Calculated properties

CsNa₂SbO₄ [I4̄2m, tetragonal] | GGA-PBEsol | conventional cell volume (16 atoms) 288.5 Å³ | volume per atom 18.03 Å³
BiSb5SeTe8 [Cm] | PET-MAD-S 1.6+D3(BJ) (machine-learned potential) | unit cell volume (30 atoms) 980.2 Å³